Simulation summary

[OFR2] IrNi₃As₃Se₅ in P1, No. 1: cell volume = 202.0 Å³, number of formula units Z = 1, volume per atom = 16.83 Å³